## CrN in P-6m2
r2SCAN meta-GGA results
unit cell volume (2 atoms): 16.98 Å³
volume per atom: 8.490 Å³

## CoCuAl2 in Fm-3m
r2SCAN meta-GGA results
conventional cell volume: 194.7 Å³
number of formula units Z: 4

## BaSr₃Sc₂Ga₂O₁₀ in Ama2
r2SCAN meta-GGA results
conventional cell volume: 1108 Å³
number of formula units Z: 4

## Rb13Fe4O17 in P1
HSE06 hybrid DFT results
conventional cell volume: 707.9 Å³
number of atoms in the cell: 34

## RbMn₂TcN₄ in I-42m
PBE0 results
cell volume V: 232.3 Å³
number of formula units Z: 2

## ordered Hf₀.₂Zr₀.₈C in I4/mmm
GGA-PBEsol results
unit cell volume: 252.4 Å³
number of atoms in the cell: 20

## InBAl₂P₄ in P3m1
r²SCAN+D3(BJ) results
volume of the unit cell: 154.0 Å³
number of atoms in the cell: 8

## SrZn₅ in P6/mmm
GGA-PBEsol results
cell volume: 107.1 Å³
number of formula units Z: 1

## MgAu₇Sb in Amm2
r²SCAN+rVV10 results
cell volume (18 atoms): 338.8 Å³
volume per atom: 18.82 Å³

## W₈Al₃C in P422
HSE06 hybrid DFT results
conventional cell volume (Z = 1): 171.3 Å³

## WMnP in Pnma
r2SCAN meta-GGA results
unit cell volume: 150.5 Å³
number of atoms in the cell: 12
volume per atom: 12.54 Å³

## Nb₂Te in P4/nmm
vdW-DF3-opt2 results
unit cell volume (6 atoms): 128.2 Å³